Computed values

formula & symmetry & system & theory & Seebeck coefficient at 600 K and a carrier concentration of 1e+18 cm⁻³ [μV/K] & Seebeck coefficient at 600 K and a carrier concentration of 1e+19 cm⁻³ [μV/K] & Seebeck coefficient at 600 K and a carrier concentration of 1e+20 cm⁻³ [μV/K] & Seebeck coefficient at 600 K and a carrier concentration of 1e+21 cm⁻³ [μV/K] \\
\hline
tetragonal F1 Ga1 O1 & P4$_1$2$_1$2 & free holes & r²SCAN+SOC & 762 & 564 & 367 & 181 \\